DFT results

According to SevenNet-l3i5+D3(BJ) (machine-learned potential), niobium molybdenum oxide (Nb2Mo2O11) [R-3m] has a volume of the conventional unit cell (hexagonal axes, 45 atoms) of 721.7 Å³ and a volume per atom of 16.04 Å³. At the DFT (r2SCAN) level, barium calcium ruthenium antimonide (Ba2CaRuSb3) [P-1] shows a unit-cell volume of 1877 Å³ and a number of formula units Z of 8. At the DFT (r2SCAN) level, CuAu-ordered AgInSe2 shows a cell volume (4 atoms) of 112.0 Å³. According to AM05, titanium molybdenum nitride (Ti2MoN3) [Immm] has a unit-cell volume of 113.9 Å³ and a number of atoms in the cell of 12. According to PBE+D3(BJ), VAsCl [Amm2] has a unit cell volume of 211.1 Å³ and a number of atoms in the cell of 12. According to hybrid DFT (HSE06), Ag3SbS4 [Pmn21] has a unit cell volume of 394.2 Å³ and a number of formula units Z of 2. At the DFT (r2SCAN) level, lanthanum scandium oxide (LaScO3) [P3m1] shows a unit cell volume of 69.44 Å³ and a number of atoms in the cell of 5. According to r2SCAN+D3(BJ), Ag4Bi3SbO4S4 [I4mm] has a unit cell volume (Z = 2) of 554.0 Å³.